a-SiO2, point defect C_Si, site average; HSE06 (remark: this method missed its lab check; a learned potential made the glass; HSE06 spreads holes too much in silica; often inside a band); vertical CTL (-1 → -2) vs. VBM: 9.06 eV; energy separation from the vertical -1 → -2 level up to the conduction band edge: -1.56 eV
a-HfSiO4, point defect Zr_Hf, site average; HSE06 (remark: this method missed its lab check; a learned potential made the glass; only 1 of 6 sites gave a value); vertical CTL (0 → +1) vs. VBM: -0.45 eV; energy separation from the vertical 0 → +1 level up to the conduction band edge: 6.31 eV; vertical CTL (0 → -1) vs. VBM: 6.27 eV; energy separation from the vertical 0 → -1 level up to the conduction band edge: -0.34 eV
a-Y2O3, point defect Nb_Y, site average; HSE06 (remark: this method missed its lab check; a learned potential made the glass); vertical CTL (-1 → 0) vs. VBM: 3.35 eV; energy separation from the vertical -1 → 0 level up to the conduction band edge: 1.85 eV
a-SrTiO3, point defect Ge_Ti, site average; HSE06 (remark: this method missed its lab check; a learned potential made the glass; only 1 of 6 sites gave a value); vertical CTL (-1 → -2) vs. VBM: 5.29 eV; energy separation from the vertical -1 → -2 level up to the conduction band edge: -0.29 eV
a-In2O3, point defect Se_In, site average; HSE06 (remark: this method missed its lab check; a learned potential made the glass; only 2 of 6 sites gave a value); vertical CTL (+1 → +2) vs. VBM: -0.40 eV; energy separation from the vertical +1 → +2 level up to the conduction band edge: 2.55 eV
a-SiN1.333, point defect Hf_Si, site average; HSE06 (remark: this method missed its lab check in oxides; a learned potential made the glass; only 2 of 6 sites gave a value); vertical CTL (-1 → 0) vs. VBM: 2.01 eV; energy separation from the vertical -1 → 0 level up to the conduction band edge: 2.04 eV
amorphous ZrO2, Fe on Zr's site, mean over sites; HSE06 (remark: this method missed its lab check; a learned potential made the glass; only 2 of 6 sites gave a value); vertical CTL (0 → +1) vs. VBM: -0.15 eV; energy separation from the vertical 0 → +1 level up to the conduction band edge: 5.21 eV
amorphous GeO2, Mn on Ge's site, mean over sites; HSE06 (remark: this method missed its lab check; a learned potential made the glass); vertical CTL (+1 → 0) vs. VBM: 3.37 eV; energy separation from the vertical +1 → 0 level up to the conduction band edge: 1.85 eV; vertical CTL (0 → +1) vs. VBM: 0.19 eV; energy separation from the vertical 0 → +1 level up to the conduction band edge: 5.03 eV; vertical CTL (0 → -1) vs. VBM: 4.66 eV; energy separation from the vertical 0 → -1 level up to the conduction band edge: 0.57 eV
a-InGaZnO4, point defect Ru_In, site average; HSE06 (remark: this method missed its lab check; a learned potential made the glass); vertical CTL (+3 → +2) vs. VBM: 1.24 eV; energy separation from the vertical +3 → +2 level up to the conduction band edge: 1.45 eV; vertical CTL (+2 → +1) vs. VBM: 2.22 eV; energy separation from the vertical +2 → +1 level up to the conduction band edge: 0.47 eV; vertical CTL (+1 → +2) vs. VBM: 0.41 eV; energy separation from the vertical +1 → +2 level up to the conduction band edge: 2.28 eV
amorphous TiO2, Lu on Ti's site, mean over sites; HSE06 (remark: this method missed its lab check; a learned potential made the glass); vertical CTL (0 → -1) vs. VBM: 2.66 eV; energy separation from the vertical 0 → -1 level up to the conduction band edge: 1.58 eV
amorphous Zr2Al2O7, interstitial Cu, mean over sites; HSE06 (remark: this method missed its lab check; a learned potential made the glass); vertical CTL (+3 → +2) vs. VBM: 1.66 eV; energy separation from the vertical +3 → +2 level up to the conduction band edge: 3.56 eV; vertical CTL (+2 → +1) vs. VBM: 3.75 eV; energy separation from the vertical +2 → +1 level up to the conduction band edge: 1.52 eV; vertical CTL (+1 → +2) vs. VBM: 0.57 eV; energy separation from the vertical +1 → +2 level up to the conduction band edge: 4.70 eV
a-Al2HfO5, point defect Nb_Al, site average; HSE06 (remark: this method missed its lab check; a learned potential made the glass; only 3 of 6 sites gave a value; often inside a band); vertical CTL (0 → -1) vs. VBM: 6.04 eV; energy separation from the vertical 0 → -1 level up to the conduction band edge: -0.17 eV
a-ZnSnO3, holes trapped by the film itself, site average; HSE06 (remark: this method missed its lab check; a learned potential made the glass); vertical CTL (+1 → 0) vs. VBM: 2.29 eV; energy separation from the vertical +1 → 0 level up to the conduction band edge: 0.21 eV
amorphous Si4O5N2, interstitial H, mean over sites; HSE06 (remark: this method missed its lab check in oxides; a learned potential made the glass; HSE06 spreads holes too much in silica; only 1 of 6 sites gave a value); vertical CTL (0 → +1) vs. VBM: 0.07 eV; energy separation from the vertical 0 → +1 level up to the conduction band edge: 5.02 eV; vertical CTL (0 → -1) vs. VBM: 4.61 eV; energy separation from the vertical 0 → -1 level up to the conduction band edge: 0.47 eV